{"compound": "Ag₄Ba₂Ge₃Sn", "space_group": "P4̄m2", "system": "neutral V(Sn), 40-atom cell", "method": "r2SCAN meta-GGA", "mean outward displacement of first-shell atoms from the defect site [Å]": -0.068, "maximum displacement of a host atom from its unrelaxed position [Å]": 0.086}
{"compound": "Li₂MnO₆Te", "space_group": "C2", "system": "neutral Te(Li) (6-fold site), 30-atom cell", "method": "r2SCAN meta-GGA", "mean outward displacement of first-shell atoms from the defect site [Å]": -0.011, "maximum displacement of a host atom from its unrelaxed position [Å]": 0.426}
{"compound": "Hf₂Mg₂Zr", "space_group": "I4/mmm", "system": "neutral V(Zr), 25-atom cell", "method": "r2SCAN meta-GGA", "mean outward displacement of first-shell atoms from the defect site [Å]": -0.032, "maximum displacement of a host atom from its unrelaxed position [Å]": 0.116}
{"compound": "Ta3Mo5", "space_group": "I4mm", "system": "neutral Mo vacancy (site 4 of 4), 32-atom cell", "method": "r2SCAN meta-GGA", "mean outward displacement of first-shell atoms from the defect site [Å]": -0.028, "maximum displacement of a host atom from its unrelaxed position [Å]": 0.121}